Crystal & Space group & System & Functional & Result \\
\hline
InS & P$\bar{6}$m2 & electrons as charge carriers & r2SCAN with spin–orbit coupling & Seebeck coefficient at 300 K and a carrier concentration of 1e+18 cm⁻³ -278 μV K⁻¹; Seebeck coefficient at 300 K and a carrier concentration of 1e+19 cm⁻³ -110 μV K⁻¹; Seebeck coefficient at 300 K and a carrier concentration of 1e+20 cm⁻³ -31 μV K⁻¹ \\
NaCaTlGe & F$\bar{4}$3m & - & GGA-PBEsol & formation enthalpy -0.3 eV/atom \\